First-principles data

With r2SCAN+rVV10 with HSE06 band edges, we obtain for the point defect O(P) in ordered In0.875Ga0.125P in #216 (site 16e at 0.88 0.88 0.88) a zero-phonon line energy E_ZPL for capture of a hole by the defect with charge 0 of 1.13 eV, an E_rel (h⁺ capture at q = 0) of 0.13 eV, a ⟨ħω⟩ (h⁺ capture, initial q = 0) of 29 meV, a lower bound to the Huang-Rhys S factor for hole capture at a centre in charge state 0 of 4.5, a classical barrier ΔEb for non-radiative hole capture in the 0 charge state of 1.95 eV and a free-to-bound emission peak (radiative hole capture, initial q = 0) of 1.00 eV.
With r2SCAN+rVV10 with HSE06 band edges, we obtain for the point defect v(N) in C8H4F3N in #14 a ZPL energy for electron capture by the +1 charge state of 3.81 eV, a relaxation energy E_rel (electron capture, initial charge +1) of 0.46 eV, a mean energy of the phonons coupled to electron capture by a center of charge +1 of 91 meV, a classical energy barrier to non-radiative electron capture by the defect in charge state +1 of 6.05 eV, a PL band maximum ħω_max for radiative capture of a CBM electron in charge state +1 of 3.34 eV and a luminescence band width at room temperature for capture of an electron by the defect with charge +1 of 0.50 eV.
With r2SCAN with HSE06 band edges, we obtain for Cl on O's site in Bi2Pt2O7 in Fd-3m (site 48f at 0.42 0.12 0.12) (remark: further charges may be stable) a zero-phonon line energy E_ZPL for capture of a hole by the defect with charge 0 of 1.49 eV, an E_rel (h⁺ capture at q = 0) of 0.32 eV, a ⟨ħω⟩ (h⁺ capture, initial q = 0) of 55 meV, a lower bound to the Huang-Rhys S factor for hole capture at a centre in charge state 0 of 5.8, a classical barrier ΔEb for non-radiative hole capture in the 0 charge state of 1.08 eV and a free-to-bound emission peak (radiative hole capture, initial q = 0) of 1.17 eV.
With r2SCAN with HSE06 band edges, we obtain for the point defect Zr(Dy) in double perovskite Sr2DyNbO6 (remark: further charges may be stable) a zero-phonon line energy E_ZPL for capture of a hole by the defect with charge 0 of 4.34 eV, an E_rel (h⁺ capture at q = 0) of 0.74 eV, a ⟨ħω⟩ (h⁺ capture, initial q = 0) of 81 meV, a lower bound to the Huang-Rhys S factor for hole capture at a centre in charge state 0 of 9.1, a classical barrier ΔEb for non-radiative hole capture in the 0 charge state of 4.39 eV and a free-to-bound emission peak (radiative hole capture, initial q = 0) of 3.60 eV.
Calculations on the point defect O(P) in Sr3Al2P4 in #15 (site 8f at 0.16 0.08 0.58) with r2SCAN with HSE06 band edges yield a zero-phonon line energy E_ZPL for capture of a hole by the defect with charge 0 of 1.74 eV, an E_rel (h⁺ capture at q = 0) of 1.01 eV, a ⟨ħω⟩ (h⁺ capture, initial q = 0) of 24 meV, a classical barrier ΔEb for non-radiative hole capture in the 0 charge state of 0.14 eV, a free-to-bound emission peak (radiative hole capture, initial q = 0) of 0.74 eV and a full width at half maximum of the emission band at room temperature for hole capture at charge 0 of 0.56 eV.
With r2SCAN with HSE06 band edges, we obtain for the point defect Nb(Ti) in ordered Hf0.5Ti0.5O2 in #88 (remark: further charges may be stable) a zero-phonon line energy E_ZPL for capture of a hole by the defect with charge 0 of 3.92 eV, an E_rel (h⁺ capture at q = 0) of 0.71 eV, a ⟨ħω⟩ (h⁺ capture, initial q = 0) of 85 meV, a lower bound to the Huang-Rhys S factor for hole capture at a centre in charge state 0 of 8.4 and a free-to-bound emission peak (radiative hole capture, initial q = 0) of 3.21 eV.
Calculations on the point defect N(Zn) in cation-ordered wurtzite Zn3WN4 (site 4b at 0.25 0.33 0.5) with r2SCAN with HSE06 band edges yield a ZPL energy for electron capture by the 0 charge state of 2.26 eV, a relaxation energy E_rel (electron capture, initial charge 0) of 0.58 eV, a mean energy of the phonons coupled to electron capture by a center of charge 0 of 75 meV, a lower bound to the Huang-Rhys S factor for electron capture at a centre in charge state 0 of 7.7, a classical energy barrier to non-radiative electron capture by the defect in charge state 0 of 1.21 eV and a PL band maximum ħω_max for radiative capture of a CBM electron in charge state 0 of 1.68 eV.
Calculations on S vacancy in Ba5Se4S in Immm with r2SCAN+rVV10 with HSE06 band edges (remark: further charges may be stable) yield a zero-phonon line energy E_ZPL for capture of a hole by the defect with charge +1 of 1.56 eV and a ⟨ħω⟩ (h⁺ capture, initial q = +1) of 15 meV.
Calculations on the point defect Se(Zn) in ordered Mg0.125Zn0.875Se in #216 (site 4b at 0.5 0.5 0.5) with r2SCAN with HSE06 band edges yield a ZPL energy for electron capture by the +1 charge state of 1.78 eV, a relaxation energy E_rel (electron capture, initial charge +1) of 0.42 eV, a mean energy of the phonons coupled to electron capture by a center of charge +1 of 22 meV, a lower bound to the Huang-Rhys S factor for electron capture at a centre in charge state +1 of 19.0, a classical energy barrier to non-radiative electron capture by the defect in charge state +1 of 1.13 eV and a PL band maximum ħω_max for radiative capture of a CBM electron in charge state +1 of 1.37 eV.
With r2SCAN with HSE06 band edges, we obtain for the point defect Sn(i) in Sr6SnO8 in #225 (remark: further charges may be stable) a ZPL energy for electron capture by the +3 charge state of 2.31 eV, a relaxation energy E_rel (electron capture, initial charge +3) of 0.93 eV, a mean energy of the phonons coupled to electron capture by a center of charge +3 of 50 meV, a lower bound to the Huang-Rhys S factor for electron capture at a centre in charge state +3 of 18.5, a classical energy barrier to non-radiative electron capture by the defect in charge state +3 of 0.51 eV and a PL band maximum ħω_max for radiative capture of a CBM electron in charge state +3 of 1.38 eV.
Calculations on the point defect v(B) in magnesium tetraboride in #62 (site 8d at 0.13 0.06 0.44) with r2SCAN with HSE06 band edges (remark: further charges may be stable) yield a zero-phonon line energy E_ZPL for capture of a hole by the defect with charge -2 of 0.40 eV, an E_rel (h⁺ capture at q = -2) of 0.37 eV, a ⟨ħω⟩ (h⁺ capture, initial q = -2) of 56 meV, a lower bound to the Huang-Rhys S factor for hole capture at a centre in charge state -2 of 6.7 and a classical barrier ΔEb for non-radiative hole capture in the -2 charge state of 0.00 eV.
Calculations on the point defect F(Te) in Ga2GeTe in #122 with r2SCAN+rVV10 with HSE06 band edges yield a zero-phonon line energy E_ZPL for capture of a hole by the defect with charge 0 of 0.71 eV, an E_rel (h⁺ capture at q = 0) of 0.38 eV, a ⟨ħω⟩ (h⁺ capture, initial q = 0) of 14 meV, a lower bound to the Huang-Rhys S factor for hole capture at a centre in charge state 0 of 27.1 and a classical barrier ΔEb for non-radiative hole capture in the 0 charge state of 0.07 eV.
With r2SCAN with HSE06 band edges, we obtain for the point defect v(F) in cesium hexafluorozirconate in #164 a zero-phonon line energy E_ZPL for capture of a hole by the defect with charge 0 of 7.13 eV, an E_rel (h⁺ capture at q = 0) of 1.61 eV, a ⟨ħω⟩ (h⁺ capture, initial q = 0) of 42 meV, a lower bound to the Huang-Rhys S factor for hole capture at a centre in charge state 0 of 38.0, a classical barrier ΔEb for non-radiative hole capture in the 0 charge state of 4.75 eV and a free-to-bound emission peak (radiative hole capture, initial q = 0) of 5.52 eV.
With r2SCAN with HSE06 band edges, we obtain for the point defect Mn(Mg) in olivine-type Mg2GeSe4 (site 4a at 0 0 0) a ZPL energy for electron capture by the +1 charge state of 1.76 eV, a relaxation energy E_rel (electron capture, initial charge +1) of 0.40 eV, a mean energy of the phonons coupled to electron capture by a center of charge +1 of 24 meV, a lower bound to the Huang-Rhys S factor for electron capture at a centre in charge state +1 of 16.7 and a PL band maximum ħω_max for radiative capture of a CBM electron in charge state +1 of 1.36 eV.
Calculations on the point defect P(Si) in wurtz-stannite Cu2MgSiS4 with r2SCAN with HSE06 band edges yield a zero-phonon line energy E_ZPL for capture of a hole by the defect with charge 0 of 1.70 eV, an E_rel (h⁺ capture at q = 0) of 0.46 eV, a ⟨ħω⟩ (h⁺ capture, initial q = 0) of 35 meV, a lower bound to the Huang-Rhys S factor for hole capture at a centre in charge state 0 of 13.2, a classical barrier ΔEb for non-radiative hole capture in the 0 charge state of 0.83 eV and a free-to-bound emission peak (radiative hole capture, initial q = 0) of 1.24 eV.
With r2SCAN with HSE06 band edges, we obtain for the point defect N(S) in Sm2Ti2O5S2 in #139 (remark: further charges may be stable) a ZPL energy for electron capture by the 0 charge state of 1.73 eV, a relaxation energy E_rel (electron capture, initial charge 0) of 0.84 eV, a mean energy of the phonons coupled to electron capture by a center of charge 0 of 54 meV, a lower bound to the Huang-Rhys S factor for electron capture at a centre in charge state 0 of 15.6 and a PL band maximum ħω_max for radiative capture of a CBM electron in charge state 0 of 0.89 eV.